Simulation summary

According to r2SCAN, Mg₃ZnO₄ in P4/mmm has an average linear thermal expansion coefficient at 1000 K of 14.0 10⁻⁶/K and an average linear thermal expansion coefficient at 1300 K of 14.1 10⁻⁶/K.
At the PET-OMAD-S (machine-learned potential) level, YSc3As3S in Amm2 shows a transverse sound velocity vt of the polycrystalline aggregate of 3.381 km/s and an elastic Debye temperature θD of 410.5 K.